Simulation summary

Ba1 F7 Sb1 Zn1 (P2<sub>1</sub>/c, No. 14) by r²SCAN => electric field gradient V<sub>zz</sub> at Ba -12.2 ×10²¹ V/m², electric field gradient asymmetry η at the barium nucleus 0.32, Ba NQCC (absolute value) 69.5 MHz, highest nuclear quadrupole resonance frequency of barium 35.4 MHz, electric field gradient V<sub>zz</sub> at Zn -6.60 ×10²¹ V/m², electric field gradient asymmetry η at the zinc nucleus 0.27
Al2 Rh1 Zr6 (P-62m, No. 189) by r²SCAN => electric field gradient V<sub>zz</sub> at Rh 18.0 ×10²¹ V/m², electric field gradient asymmetry η at the rhodium nucleus 0.00, electric field gradient V<sub>zz</sub> at Al 3.23 ×10²¹ V/m², electric field gradient asymmetry η at the aluminum nucleus 0.00, Al NQCC (absolute value) 11.5 MHz, highest nuclear quadrupole resonance frequency of aluminum 3.44 MHz
Ca1 Sr1 Zn3 (Cmcm, No. 63) by r²SCAN => electric field gradient V<sub>zz</sub> at Sr -1.61 ×10²¹ V/m², electric field gradient asymmetry η at the strontium nucleus 0.43, Sr NQCC (absolute value) 11.9 MHz, highest nuclear quadrupole resonance frequency of strontium 1.95 MHz, electric field gradient V<sub>zz</sub> at Ca -0.65 ×10²¹ V/m², electric field gradient asymmetry η at the calcium nucleus 0.25
As4 Be1 Sn2 Zn1 (I-4, No. 82) by r²SCAN => electric field gradient V<sub>zz</sub> at Be -0.026 ×10²¹ V/m², electric field gradient asymmetry η at the beryllium nucleus 0.00, Be NQCC (absolute value) 0.033 MHz, highest nuclear quadrupole resonance frequency of beryllium 0.017 MHz, electric field gradient V<sub>zz</sub> at Zn -0.95 ×10²¹ V/m², electric field gradient asymmetry η at the zinc nucleus 0.00
V3Co3Ga2 (Pn-3m) by r²SCAN => electric field gradient V<sub>zz</sub> at Co -2.70 ×10²¹ V/m², electric field gradient asymmetry η at the cobalt nucleus 0.00, Co NQCC (absolute value) 27.5 MHz, highest nuclear quadrupole resonance frequency of cobalt 5.88 MHz, electric field gradient V<sub>zz</sub> at Ga -3.43 ×10²¹ V/m², electric field gradient asymmetry η at the gallium nucleus 0.00
CrCoAl5 (P4/mmm) by r²SCAN => electric field gradient V<sub>zz</sub> at Co 2.58 ×10²¹ V/m², electric field gradient asymmetry η at the cobalt nucleus 0.00, Co NQCC (absolute value) 26.2 MHz, highest nuclear quadrupole resonance frequency of cobalt 5.61 MHz
Ce2OBr3 (C2/m) by r²SCAN+rVV10 => electric field gradient V<sub>zz</sub> at O 0.35 ×10²¹ V/m², electric field gradient asymmetry η at the oxygen nucleus 0.60, O NQCC (absolute value) 0.217 MHz, highest nuclear quadrupole resonance frequency of oxygen 0.061 MHz
SrAgGa (C2/m) by r²SCAN => electric field gradient V<sub>zz</sub> at Sr 1.64 ×10²¹ V/m², electric field gradient asymmetry η at the strontium nucleus 0.21, Sr NQCC (absolute value) 12.1 MHz, highest nuclear quadrupole resonance frequency of strontium 2.01 MHz, electric field gradient V<sub>zz</sub> at Ag -8.26 ×10²¹ V/m², electric field gradient asymmetry η at the silver nucleus 0.46
Ba2 In4 Pd3 Pt1 (P-4m2, No. 115) by r²SCAN => electric field gradient V<sub>zz</sub> at Ba 1.58 ×10²¹ V/m², Ba NQCC (absolute value) 9.02 MHz, highest nuclear quadrupole resonance frequency of barium 4.52 MHz
Al5 Y6 Zn1 (Cmmm, No. 65) by r²SCAN => electric field gradient V<sub>zz</sub> at Zn 0.19 ×10²¹ V/m², electric field gradient asymmetry η at the zinc nucleus 0.27, Zn NQCC (absolute value) 0.575 MHz, highest nuclear quadrupole resonance frequency of zinc 0.170 MHz
I4 O2 Rb2 U1 (C2/m, No. 12) by r²SCAN+rVV10 => electric field gradient V<sub>zz</sub> at Rb -0.43 ×10²¹ V/m², electric field gradient asymmetry η at the rubidium nucleus 0.69, Rb NQCC (absolute value) 1.38 MHz, highest nuclear quadrupole resonance frequency of rubidium 0.740 MHz, electric field gradient V<sub>zz</sub> at U 59.8 ×10²¹ V/m², electric field gradient asymmetry η at the uranium nucleus 0.06
Ga1 Rh2 Sc2 (Immm, No. 71) by r²SCAN => electric field gradient V<sub>zz</sub> at Sc -2.84 ×10²¹ V/m², electric field gradient asymmetry η at the scandium nucleus 0.15, Sc NQCC (absolute value) 15.1 MHz, highest nuclear quadrupole resonance frequency of scandium 3.23 MHz, electric field gradient V<sub>zz</sub> at Rh -15.1 ×10²¹ V/m², electric field gradient asymmetry η at the rhodium nucleus 0.94
B4 Lu1 Rh4 (I4<sub>1</sub>/acd, No. 142) by r²SCAN => electric field gradient V<sub>zz</sub> at B -0.54 ×10²¹ V/m², electric field gradient asymmetry η at the boron nucleus 0.40, B NQCC (absolute value) 0.533 MHz, highest nuclear quadrupole resonance frequency of boron 0.274 MHz
Na4 O8 Sc3 Tc1 (R-3m, No. 166) by r²SCAN => electric field gradient V<sub>zz</sub> at Sc 2.12 ×10²¹ V/m², electric field gradient asymmetry η at the scandium nucleus 0.67, Sc NQCC (absolute value) 11.3 MHz, highest nuclear quadrupole resonance frequency of scandium 2.30 MHz, electric field gradient V<sub>zz</sub> at Tc 17.1 ×10²¹ V/m², electric field gradient asymmetry η at the technetium nucleus 0.34
In3 Mg3 Rh1 (P6<sub>3</sub>/mmc, No. 194) by r²SCAN => electric field gradient V<sub>zz</sub> at Mg 1.97 ×10²¹ V/m², electric field gradient asymmetry η at the magnesium nucleus 0.11, Mg NQCC (absolute value) 9.49 MHz, highest nuclear quadrupole resonance frequency of magnesium 2.84 MHz, electric field gradient V<sub>zz</sub> at Rh -1.07 ×10²¹ V/m², electric field gradient asymmetry η at the rhodium nucleus 0.00
Ca8 In2 N4 Si1 (Ibam, No. 72) by r²SCAN => electric field gradient V<sub>zz</sub> at In 7.99 ×10²¹ V/m², electric field gradient asymmetry η at the indium nucleus 0.10, In NQCC (absolute value) 149 MHz, highest nuclear quadrupole resonance frequency of indium 24.8 MHz, electric field gradient V<sub>zz</sub> at Si -0.67 ×10²¹ V/m², electric field gradient asymmetry η at the silicon nucleus 0.12